Ir4BaGe6 (No. 121) / r2SCAN+rVV10+SOC / E_f: -0.39 eV per atom
ZrS2 (P21/m), (100) surface, 4.8 Å film / r2SCAN+rVV10 / surface energy per unit area: 0.34 J/m²
InNi12Sb3 (No. 123) / DFT (r2SCAN) / interband contribution to ε_2 at 0.5 eV: 33 / interband contribution to ε_2 at 0.75 eV: 52 / interband contribution to ε_2 at 1 eV: 61 / interband contribution to ε_2 at 1.25 eV: 53 / interband contribution to ε_2 at 1.5 eV: 44 / interband contribution to ε_2 at 2 eV: 18
MoCs3F7 (No. 127) / r2SCAN+U / E_hull: 1 meV/atom / theoretical density: 4.52 g/cm³
BaPAs (No. 11) / PET-MAD-S 1.6 (machine-learned potential) / lowest optical phonon frequency at Γ (imaginary shown as negative): 46.65 cm-1
Co4VTi3 (No. 123) / DFT (r2SCAN) (remark: metallic, and in good metals electrons carry most of the heat) / bulk/shear modulus ratio: 1.88 / v_l: 6.55 km/s / transverse sound velocity: 3.65 km/s / Debye velocity: 4.07 km/s / Debye temperature (Θ_D): 515 K / minimum lattice contribution to the thermal conductivity: 1.4 W/(m·K)
YCo2In5 (Immm) / DFT (r2SCAN) / occupation n_4d per Y atom: 1.9 / occupied Y 4d band center relative to the Fermi level: -2.06 eV / occupation n_3d per Co atom: 7.9 / occupied Co 3d band center relative to the Fermi level: -1.90 eV / occupation n_5s per In atom: 1.1 / occupied In 5s band center relative to the Fermi level: -5.95 eV
AlTaB4 (No. 191) / DFT (r2SCAN) / occupation n_5d per Ta atom: 3.9 / occupied Ta 5d band center relative to the Fermi level: -4.37 eV / occupation n_3p per Al atom: 1.4 / occupied Al 3p band center relative to the Fermi level: -9.01 eV / occupation n_2p per B atom: 2.7 / occupied B 2p band center relative to the Fermi level: -6.26 eV